Nd5Te7(001) surface (C2/m) was studied in RPBE (remark: on the first side of (001), O next to Nd, H to Te), where its DFT-RPBE H2O dissociation barrier starting from the gas-phase molecule equals 0.22 eV, its ΔE‡(H2O* dissociation, RPBE) equals 0.98 eV and its H2O dissociation TS energy (RPBE) equals 0.224 eV.